{"compound": "Tl2BaRuF8", "space_group": "P2/m", "method": "r2SCAN", "mean Tl Bader volume [Å3]": 30.1, "mean Ba Bader volume [Å3]": 25.5, "mean Ru Bader volume [Å3]": 10.7, "mean F Bader volume [Å3]": 15.2}
{"compound": "orthorhombic Sr3Ni2Ge3", "space_group": "#63", "method": "r2SCAN", "mean Sr Bader volume [Å3]": 20.3, "mean Ni Bader volume [Å3]": 19.0, "mean Ge Bader volume [Å3]": 28.5}